r2SCAN+rVV10 with HSE06 band edges gives an InSb (100)/CdZnTe₂ (001) [zincblende (100)] stack, fit 4 (remark: not checked against measurements) a valence offset (film less substrate) of 0.43 eV and a conduction offset (film less substrate) of -1.01 eV.
r2SCAN+rVV10 with HSE06 band edges gives a Mg₂Sn (111)/Bi₂GeTe₄ (0001) stack a valence offset (film less substrate) of 1.03 eV and a conduction offset (film less substrate) of 0.731 eV.